DFT results

Cs2KAlSb2 (Ibam) was studied in r²SCAN+rVV10, where its energy above the convex hull equals 0.0 meV per atom, its cohesive energy per atom equals 2.59 eV atom⁻¹, its volumetric mass density equals 3.98 g cm⁻³ and its formation energy per atom including spin-orbit coupling equals -0.618 eV atom⁻¹. Within DFT-r2SCAN, Li5USe5 (C2/m, No. 12) is found to have a valence-band separation Ev1 − Ev2 within the VBM spin channel of 0.00 eV. A lanthanum atom occupying a magnesium lattice site in MgCd3Zn2O6 (Pm, No. 6) (1 in 4) was studied in DFT-r2SCAN, where its a-axis length equals 5.904 Å, its unit cell dimension b equals 3.422 Å, its c-axis length equals 8.473 Å, its ⟨d⟩ from the doped site to its 4 NNs equals 2.297 Å and its relative change in volume per atom equals 2.556 %. C9H3Cl2NO2S (C2/c, No. 15) was studied in r²SCAN+rVV10, where its Vzz(N) equals -8.51 ×10²¹ V/m², its EFG asymmetry parameter η at the N site equals 0.10, its N quadrupolar coupling magnitude equals 4.21 MHz, its highest-frequency N NQR line equals 3.25 MHz, its Vzz(S) equals 17.4 ×10²¹ V/m² and its EFG asymmetry parameter η at the S site equals 0.71. Within r²SCAN+rVV10, BaF2(110) with a SiB3(010) overlayer is found to have a W_sep of 0.84 J m⁻², a minimum atom–atom distance between film and substrate of 1.80 Å and an interface dipole (ID) of 3.68 eV. Within DFT-r2SCAN, Zr5TaRu4 (P4/mmm, No. 123) is found to have an imaginary dielectric function ε2 (interband only) at 0.5 eV of 52, an imaginary dielectric function ε2 (interband only) at 0.75 eV of 44, an imaginary dielectric function ε2 (interband only) at 1 eV of 34, an imaginary dielectric function ε2 (interband only) at 1.25 eV of 34, an imaginary dielectric function ε2 (interband only) at 1.5 eV of 27 and an imaginary dielectric function ε2 (interband only) at 2 eV of 23. Within HSE06 with spin–orbit coupling, valence-band holes in La4N2Se3 (C2/c, No. 15) is found to have a maximum power factor per unit relaxation time (PF/τ) at 300 K of 16 ×10¹⁰ W/(m K² s), a maximum power factor per unit relaxation time (PF/τ) at 600 K of 22 ×10¹⁰ W/(m K² s) and a maximum power factor per unit relaxation time (PF/τ) at 900 K of 26 ×10¹⁰ W/(m K² s). W2MoTe4Se2 (P-6m2) was studied in r²SCAN+rVV10 shifted to the HSE06 gap, where its index of refraction at 589 nm for light polarized perpendicular to the c-axis equals 4.64 and its refractive index for 589 nm light polarised parallel to the c-axis equals 3.69. VO (vanadium monoxide) (Pmmn, No. 59) was studied in r²SCAN+U, where its O quadrupolar coupling magnitude equals 0.261 MHz and its highest-frequency O NQR line equals 0.072 MHz. K2SO4(100) with an Ag(111) overlayer was studied in r²SCAN+rVV10, where its minimum atom–atom distance between film and substrate equals 2.55 Å and its interface dipole (ID) equals 1.20 eV. Sc2AlN3 (C2/m, No. 12) was studied in DFT-r2SCAN, where its lowest optical phonon frequency at Γ (imaginary shown as negative) equals 88.66 cm⁻¹. KSrPrBr6 (P-31c, No. 163) was studied in r²SCAN+rVV10 (remark: 4f levels left out), where its energy above the convex hull equals 69 meV per atom and its volumetric mass density equals 3.60 g cm⁻³. LaRhPF (P4/nmm, No. 129) was studied in DFT-r2SCAN, where its volume-normalized absorption cross section of a small nanosphere in water (400–700 nm) equals 14 μm²/μm³ and its volume-normalized absorption cross section of a small nanosphere in water (700–1350 nm) equals 5.4 μm²/μm³. Within DFT-r2SCAN, Li3Er2ScSe6 (C2/m, No. 12) is found to have an electron effective mass of 0.54 m_e. PdRhIrS4 (Imma, No. 74) was studied in DFT-r2SCAN, where its bulk modulus equals 128 GPa. BaSr3Ti4O12 (I4mm) was studied in DFT-r2SCAN (remark: has imaginary modes), where its high-frequency dielectric constant equals 5.52, its refraction index equals 2.35, its optical anisotropy Δn equals 0.072, its reflectance in the transparent region below the gap equals 0.162, its electronic part of the polarisability (αel) equals 35.0 Å³ per formula unit and its largest ωLO among the polar modes equals 792 cm⁻¹.